Calculated properties

Q: What does r2SCAN+rVV10 give for C13H16O2 (P21)?
A: The calculated direct gap Eg^dir is 3.17 eV.

Task: estimate the PET-MAD-S 1.6 (machine-learned potential) result for Os2PO5 (I4_1/amd) (-2% uniaxial strain along [001]).
Answer: volume 11.5 Å³/atom

Task: estimate the PBE+D3 result for GdMnO3 (Pnma).
Answer: speed of sound for longitudinal waves 5.71 km s⁻¹, transverse sound velocity 2.84 km s⁻¹ and Debye characteristic temperature 418 K
When it is measured, the Debye temperature is 474 K (calorimetric, approximate, from low-temperature specific heat).

Task: estimate the r2SCAN+rVV10 result for the (2 2 1) Li2CuSb surface (F-43m) (remark: may be polar).
Answer: surface energy σ 0.73 J/m2

Q: What does MACE-MPA-0 (machine-learned potential) give for Ag2Si (R-3m)?
A: The C44 is 11.33 GPa, the Poisson's ratio νH in the Hill approximation is 0.403, the longitudinal wave velocity of the polycrystalline aggregate is 3.705 km s⁻¹, the transverse acoustic velocity vT in polycrystalline form is 1.494 km s⁻¹ and the ΘD (elastic) is 193.2 K.

Q: What does r2SCAN+rVV10 give for In8SbAs7 (F-43m)?
A: The elastic stiffness C11 is 80.9 GPa, the elastic stiffness C12 is 45.9 GPa and the elastic stiffness C44 is 36.6 GPa.

Q: What does DFT (r2SCAN) give for InCr4Se8 (F-43m)?
A: The In 5s orbital occupancy per atom is 1.0, the barycentre of the filled part of the In 5s band referenced to the Fermi energy is -6.62 eV, the In 5p orbital occupancy per atom is 1.5, the Cr 3d orbital occupancy per atom is 4.7, the barycentre of the filled part of the Cr 3d band referenced to the Fermi energy is -2.03 eV and the Se 4p orbital occupancy per atom is 4.5.

Task: estimate the r2SCAN+rVV10 result for a neutral Cu interstitial in WOI3 (P4_2/mnm) (40-atom cell, from the pure elements) (remark: doubtful: the cells may be in different spin or electronic states, so their differences needn't come from the stated change).
Answer: E_form -1.11 eV

Q: What does r2SCAN+U give for ZnMo2O4 (Fd-3m)?
A: The principal EFG component Vzz at the Zn site is 1.12 ×10²¹ V/m², the EFG asymmetry (Zn) is 0.51, the magnitude of CQ(Zn) is 3.31 MHz, the maximum zinc nuclear quadrupole resonance (NQR) frequency is 0.950 MHz, the principal EFG component Vzz at the Mo site is 0.85 ×10²¹ V/m² and the EFG asymmetry (Mo) is 0.37.

Task: estimate the r2SCAN+U result for LiCaNiF6 (P-31c).
Answer: magnitude of CQ(Ca) 1.09 MHz, maximum calcium nuclear quadrupole resonance (NQR) frequency 0.235 MHz, principal EFG component Vzz at the Ni site 16.5 ×10²¹ V/m², EFG asymmetry (Ni) 0.00, magnitude of CQ(Ni) 64.8 MHz and maximum nickel nuclear quadrupole resonance (NQR) frequency 32.4 MHz

Q: What does r2SCAN+rVV10 give for C16H13BrO2 (P2_1)?
A: The me* is 4.50 m0.

Q: What does r2SCAN+rVV10 with HSE06 band edges give for a F-for-Se substitution in Ag2CdSiSe4 (I-42m) (in the growth that favours it most)?
A: The energy of formation for net charge +1 with the electron chemical potential at the VBM is 0.63 eV, the energy of formation for net charge 0 with the electron chemical potential at the VBM is 2.01 eV and the energy of formation for net charge -1 with the electron chemical potential at the VBM is 3.50 eV.

Q: What does DFT (r2SCAN) give for Ca3LaMg4 (P4/mmm)?
A: The average atomic basin volume of calcium from Bader analysis is 18.3 Å^3, the average atomic basin volume of lanthanum from Bader analysis is 33.6 Å^3 and the average atomic basin volume of magnesium from Bader analysis is 40.9 Å^3.

Task: estimate the WC result for antiperovskite Ca3SnO (-1.5% biaxial strain in the (110) plane).
Answer: elastic strain energy 4.711 meV/atom and avg. in-plane stress (+ = tension) -2.340 GPa

Q: What does DFT (r2SCAN) give for Rh6In5Al (Cmmm)?
A: The average atomic basin volume of rhodium from Bader analysis is 18.5 Å^3, the average atomic basin volume of indium from Bader analysis is 14.7 Å^3 and the average atomic basin volume of aluminum from Bader analysis is 6.8 Å^3.

Task: estimate the DFT (r2SCAN) result for Ca2La5Si2 (Cmce).
Answer: average QTAIM charge of Ca 0.44 e, average QTAIM charge of La 0.49 e and average QTAIM charge of Si -1.66 e

Task: estimate the r2SCAN+SOC result for Cs2WBr4F2 (I4/mmm).
Answer: r2SCAN Eg w/ SOC 0.55 eV

Task: estimate the SCAN result for ZnSn2TeO8 (C2/m).
Answer: calculated direct gap Eg^dir 1.56 eV

Task: estimate the hybrid DFT (HSE06) result for Y2CTe (R-3m).
Answer: calculated E_gap 0.00 eV

Q: What does r2SCAN+rVV10 give for BaSrS2 (R3m)?
A: The electron DOS mass mde is 1.4 m0, the effective density of states in the conduction band at 300 K is 4.1e+19 cm^-3, the energy of the next conduction band above the lowest one is 2.05 eV, the hole effective mass is 0.65 m0, the valence-band density-of-states effective mass is 0.77 m0 and the 300 K effective density of valence-band states NV is 1.7e+19 cm^-3.

Task: estimate the DFT (LDA) result for Zn2CoNi (C2/m).
Answer: N(E) within ~0.2 eV of EF 0.821 states/eV per atom, ⟨vF⟩ 3.044 10⁵ m/s, near-EF spin polarization -34.88 % and highest spin magnetic moment among all atomic sites 1.100 Bohr magnetons

Task: estimate the r2SCAN+rVV10 shifted to the HSE06 gap result for Pb2(HF2)(PF6)F2 (P-1).
Answer: index of refraction at 33° to the b-axis for a wavelength of 589 nm 1.62, refractive index at 589 nm for light polarized at 56° to a 1.63 and refractive index at 589 nm for light polarized at 38° to a 1.66

Q: What does r2SCAN+rVV10 give for Bi3Se4Br (C2/m)?
A: The calculated direct gap Eg^dir is 1.32 eV and the calculated band gap with SOC is 0.77 eV.

Q: What does r2SCAN+rVV10 shifted to the HSE06 gap give for K2Li2NpTe4 (C2/m)?
A: The index of refraction at 589 nm for light polarized 31° from the c-axis is 2.31, the refractive index at 589 nm for light polarized at 52° to a is 2.62 and the index of refraction at 28° to the b-axis for a wavelength of 589 nm is 2.72.

Q: What does r2SCAN+U+rVV10 give for Cs2MnAuBr6 (I4/mmm)?
A: The absolute local spin moment on Mn including SOC is 4.33 Bohr magnetons, the absolute local spin moment on Au including SOC is 0.31 Bohr magnetons and the net spin magnetisation including spin-orbit coupling is 4.01 μB per formula unit.

Task: estimate the v2-sregTM result for La4In5O13 (Pbam).
Answer: N(E) within ~0.4 eV of EF 0.105 states/eV per atom

Task: estimate the DFT (r2SCAN) result for BaMgAg2Zn2 (P-3m1).
Answer: volume-normalized absorption cross section of a small nanosphere in water (400–700 nm) 21 μm²/μm³ and volume-normalized absorption cross section of a small nanosphere in water (700–1350 nm) 3.5 μm²/μm³

Task: estimate the DFT (r2SCAN) result for FeNi5Pt2 (I4/mmm).
Answer: average QTAIM charge of Fe 0.53 e, average QTAIM charge of Ni 0.06 e and average QTAIM charge of Pt -0.41 e

Q: What does DFT (r2SCAN) give for Li2SrBe4O6 (P4/ncc)?
A: The effective mass of holes in the a–b plane is 8.8 m0 and the mh* along c is 1.7 m0.

Q: What does hybrid DFT (HSE06) give for CsNa2VSe4 (I-42m)?
A: The calculated E_gap is 1.96 eV.

Task: estimate the r2SCAN+U result for CaYMn2O6 (Pmc2_1).
Answer: ρλ product along the least favorable axis 40.6 ×10⁻¹⁶ Ω m² and spin polarisation of the current 100 %

Q: What does hybrid DFT (HSE06) give for NaCrU2O8 (Cmmm)?
A: The calculated direct gap Eg^dir is 3.06 eV and the calculated band gap with SOC is 2.77 eV.